{"formula": "Ga2AgAsSe2", "sg": "I-4m2, tetragonal", "case": "Ag_{Ga} defect, in the growth that favours it most", "xc": "r²SCAN+rVV10 with HSE06 band edges", "remark": "further charges may be stable", "E_form at the VBM (q = -1) [eV]": 1.73, "E_form at the VBM (q = -2) [eV]": 2.54}
{"formula": "ZnCdMg6O8", "sg": "P4/mmm, tetragonal", "case": "V_{O} defect, site 2f at 0 0.5 0, in the growth that favours it most", "xc": "r²SCAN with HSE06 band edges", "remark": "further charges may be stable", "E_form at the VBM (q = +2) [eV]": 0.10, "E_form at the VBM (q = +1) [eV]": 0.75, "E_form at the VBM (q = 0) [eV]": 1.64}
{"formula": "Zn3TeSe2", "sg": "Cc", "case": "N on Se's site, site 4a at 0.39 0.25 0.63, in the growth that favours it most", "xc": "r²SCAN+rVV10 with HSE06 band edges", "E_form at the VBM (q = 0) [eV]": 2.47, "E_form at the VBM (q = -1) [eV]": 2.53}
{"formula": "ZnSeO3", "sg": "Pnma", "case": "Cu on Zn's site, in the growth that favours it most", "xc": "r²SCAN with HSE06 band edges", "E_form at the VBM (q = +1) [eV]": -0.45, "E_form at the VBM (q = 0) [eV]": 0.26, "E_form at the VBM (q = -1) [eV]": 2.96}
{"formula": "Cu2InGaS4", "sg": "I-4", "case": "Cu on In's site, in the growth that favours it most", "xc": "r²SCAN with HSE06 band edges", "E_form at the VBM (q = -2) [eV]": 2.39}
{"formula": "Hg2MgSe3", "sg": "Imm2, orthorhombic", "case": "N_{Se} defect, site 2b at 0 0.5 0.27, in the growth that favours it most", "xc": "r²SCAN+rVV10 with HSE06 band edges", "remark": "further charges may be stable", "E_form at the VBM (q = +3) [eV]": 3.55, "E_form at the VBM (q = +2) [eV]": 3.56, "E_form at the VBM (q = +1) [eV]": 3.70, "E_form at the VBM (q = -1) [eV]": 3.86}
{"formula": "Hg2PBrCl", "sg": "C2/m, monoclinic", "case": "F_{Cl} defect, in equilibrium with the phases into which the crystal would decompose", "xc": "r²SCAN+rVV10 with HSE06 band edges", "E_form at the VBM (q = 0) [eV]": 1.05, "E_form at the VBM (q = -1) [eV]": 3.72, "E_form at the VBM (q = -2) [eV]": 5.02}
{"formula": "VTa9O25", "sg": "I-4, tetragonal", "case": "F_{O} defect, site 8g at 0.18 0.78 0.01, in the growth that favours it most", "xc": "r²SCAN with HSE06 band edges", "remark": "further charges may be stable", "E_form at the VBM (q = +1) [eV]": -2.91, "E_form at the VBM (q = 0) [eV]": 0.32}